First-principles data

r2SCAN+rVV10 predicts that C12H14Cl2N2Zn (C2/c, monoclinic) has a Bader volume averaged over N sites of 12.8 Å3, a Bader volume averaged over H sites of 5.8 Å3, a Bader volume averaged over Zn sites of 12.0 Å3, a Bader volume averaged over C sites of 11.1 Å3 and a Bader volume averaged over Cl sites of 32.6 Å3.

r2SCAN meta-GGA gives SrRh2GeP (I4mm, tetragonal) a Bader volume averaged over Sr sites of 18.8 Å3, a Bader volume averaged over Rh sites of 18.2 Å3, a Bader volume averaged over Ge sites of 21.1 Å3 and a Bader volume averaged over P sites of 19.4 Å3.

r2SCAN meta-GGA predicts that Y2ZrRhPt2Zn3 (Amm2, orthorhombic) has a Bader volume averaged over Y sites of 14.8 Å3, a Bader volume averaged over Zr sites of 14.2 Å3, a Bader volume averaged over Rh sites of 21.9 Å3, a Bader volume averaged over Pt sites of 27.3 Å3 and a Bader volume averaged over Zn sites of 15.9 Å3.

r2SCAN meta-GGA predicts that LiY2Si2 (P4/mbm) has a Bader volume averaged over Li sites of 3.9 Å3, a Bader volume averaged over Y sites of 19.0 Å3 and a Bader volume averaged over Si sites of 33.0 Å3.

r2SCAN+U gives CaCr4O8 (R-3m) a Bader volume averaged over Ca sites of 13.1 Å3, a Bader volume averaged over Cr sites of 7.2 Å3 and a Bader volume averaged over O sites of 14.5 Å3.

r2SCAN+rVV10 gives C10H10BrNO3S (P-1, triclinic) a Bader volume averaged over C sites of 9.5 Å3, a Bader volume averaged over H sites of 5.9 Å3, a Bader volume averaged over O sites of 18.6 Å3, a Bader volume averaged over N sites of 11.5 Å3, a Bader volume averaged over S sites of 5.7 Å3 and a Bader volume averaged over Br sites of 35.9 Å3.

r2SCAN meta-GGA gives AuSnAs2 (C2/m, monoclinic) a Bader volume averaged over Au sites of 23.9 Å3, a Bader volume averaged over Sn sites of 22.1 Å3 and a Bader volume averaged over As sites of 22.1 Å3.

r2SCAN meta-GGA predicts that MnNiRh14 (P4/mmm, tetragonal) has a Bader volume averaged over Mn sites of 9.8 Å3, a Bader volume averaged over Ni sites of 10.5 Å3 and a Bader volume averaged over Rh sites of 14.1 Å3.

r2SCAN meta-GGA gives barium hexafluoridorhodate(IV) (R-3, rhombohedral) a Bader volume averaged over Ba sites of 25.9 Å3, a Bader volume averaged over Rh sites of 10.4 Å3 and a Bader volume averaged over F sites of 15.1 Å3.

r2SCAN meta-GGA gives RhPd (R-3m) a Bader volume averaged over Rh sites of 14.0 Å3 and a Bader volume averaged over Pd sites of 14.6 Å3.

r2SCAN+U gives Sr2LaMoO6 (C2/m, monoclinic) a Bader volume averaged over Sr sites of 17.4 Å3, a Bader volume averaged over La sites of 18.1 Å3, a Bader volume averaged over Mo sites of 9.3 Å3 and a Bader volume averaged over O sites of 14.7 Å3.

r2SCAN meta-GGA predicts that Nb2V4C3P3 (C2/c, monoclinic) has a Bader volume averaged over Nb sites of 11.5 Å3, a Bader volume averaged over V sites of 8.6 Å3, a Bader volume averaged over C sites of 11.3 Å3 and a Bader volume averaged over P sites of 17.4 Å3.

r2SCAN+rVV10 predicts that C12H10O2S2 (P21/c) has a Bader volume averaged over C sites of 10.1 Å3, a Bader volume averaged over H sites of 6.1 Å3, a Bader volume averaged over O sites of 18.5 Å3 and a Bader volume averaged over S sites of 23.1 Å3.

r2SCAN+rVV10 gives C9H9Br3 (P-1) a Bader volume averaged over C sites of 9.7 Å3, a Bader volume averaged over H sites of 6.4 Å3 and a Bader volume averaged over Br sites of 32.3 Å3.

r2SCAN meta-GGA gives Ti6CN2 (P4_2/mnm, tetragonal) a Bader volume averaged over Ti sites of 12.3 Å3, a Bader volume averaged over C sites of 14.8 Å3 and a Bader volume averaged over N sites of 12.1 Å3.

r2SCAN meta-GGA gives Cu3S2 (Cm, monoclinic) a Bader volume averaged over Cu sites of 12.9 Å3 and a Bader volume averaged over S sites of 20.7 Å3.

r2SCAN meta-GGA gives lithium praseodymium double tungstate (P-1, triclinic) a Bader volume averaged over Li sites of 3.6 Å3, a Bader volume averaged over Pr sites of 16.7 Å3, a Bader volume averaged over W sites of 9.1 Å3 and a Bader volume averaged over O sites of 14.9 Å3.

r2SCAN+rVV10 gives CsAcSnSe3 (P21/m) a Bader volume averaged over Cs sites of 39.6 Å3, a Bader volume averaged over Ac sites of 26.1 Å3, a Bader volume averaged over Sn sites of 26.3 Å3 and a Bader volume averaged over Se sites of 42.2 Å3.

r2SCAN meta-GGA predicts that MgCr2HfS6 (R3, rhombohedral) has a Bader volume averaged over Mg sites of 5.6 Å3, a Bader volume averaged over Cr sites of 10.0 Å3, a Bader volume averaged over Hf sites of 12.2 Å3 and a Bader volume averaged over S sites of 25.2 Å3.

r2SCAN+rVV10 predicts that NiSbTe3 (C2/m, monoclinic) has a Bader volume averaged over Ni sites of 12.6 Å3, a Bader volume averaged over Sb sites of 28.5 Å3 and a Bader volume averaged over Te sites of 30.8 Å3.

r2SCAN meta-GGA gives AcGaRuO6 (P-31c) a Bader volume averaged over Ga sites of 6.9 Å3, a Bader volume averaged over Ac sites of 22.5 Å3, a Bader volume averaged over Ru sites of 9.4 Å3 and a Bader volume averaged over O sites of 14.0 Å3.

r2SCAN meta-GGA predicts that ScZrPd2 (P4/mmm, tetragonal) has a Bader volume averaged over Sc sites of 11.0 Å3, a Bader volume averaged over Zr sites of 14.5 Å3 and a Bader volume averaged over Pd sites of 23.8 Å3.

r2SCAN meta-GGA gives Cu2FeSiS4 (I-42m, tetragonal) a Bader volume averaged over Cu sites of 13.4 Å3, a Bader volume averaged over Fe sites of 13.2 Å3, a Bader volume averaged over Si sites of 6.2 Å3 and a Bader volume averaged over S sites of 24.1 Å3.

r2SCAN+rVV10 predicts that C4H8Cl3MoO2 (P-1, triclinic) has a Bader volume averaged over Mo sites of 11.3 Å3, a Bader volume averaged over H sites of 6.3 Å3, a Bader volume averaged over C sites of 8.2 Å3, a Bader volume averaged over O sites of 13.0 Å3 and a Bader volume averaged over Cl sites of 29.8 Å3.

r2SCAN meta-GGA predicts that Pt6In2B (Fm-3m, cubic) has a Bader volume averaged over Pt sites of 17.8 Å3, a Bader volume averaged over In sites of 13.8 Å3 and a Bader volume averaged over B sites of 5.0 Å3.

r2SCAN+rVV10 predicts that Sr3Ce2UAs6 (C2/m, monoclinic) has a Bader volume averaged over Sr sites of 19.9 Å3, a Bader volume averaged over Ce sites of 21.2 Å3, a Bader volume averaged over U sites of 21.4 Å3 and a Bader volume averaged over As sites of 36.1 Å3.

r2SCAN meta-GGA gives NbOsB (Pbam, orthorhombic) a Bader volume averaged over Nb sites of 11.5 Å3, a Bader volume averaged over Os sites of 17.0 Å3 and a Bader volume averaged over B sites of 8.3 Å3.

r2SCAN+U gives SrTiF5 (C2/c, monoclinic) a Bader volume averaged over Sr sites of 16.5 Å3, a Bader volume averaged over Ti sites of 8.2 Å3 and a Bader volume averaged over F sites of 13.6 Å3.

r2SCAN meta-GGA gives Y4MgRh2Cu (P4/mmm) a Bader volume averaged over Y sites of 16.6 Å3, a Bader volume averaged over Mg sites of 11.8 Å3, a Bader volume averaged over Rh sites of 35.6 Å3 and a Bader volume averaged over Cu sites of 22.5 Å3.

r2SCAN+rVV10 gives Ce2AsTe3 (P-4m2, tetragonal) a Bader volume averaged over Ce sites of 21.0 Å3, a Bader volume averaged over As sites of 26.2 Å3 and a Bader volume averaged over Te sites of 34.9 Å3.

r2SCAN meta-GGA predicts that NbVAu (Fmm2, orthorhombic) has a Bader volume averaged over Nb sites of 16.5 Å3, a Bader volume averaged over V sites of 12.7 Å3 and a Bader volume averaged over Au sites of 19.8 Å3.

r2SCAN meta-GGA gives Ba3Pt2Sn4 (C2/m, monoclinic) a Bader volume averaged over Ba sites of 29.2 Å3, a Bader volume averaged over Pt sites of 34.0 Å3 and a Bader volume averaged over Sn sites of 33.4 Å3.